[DFT (r2SCAN)] LiCo6P4 (#187) (remark: the magnetic order is undecided): size of the spin polarisation at Fermi level = 7 %
[DFT (r2SCAN)] Ni3InAs (#187): size of the spin polarisation at Fermi level = 9 %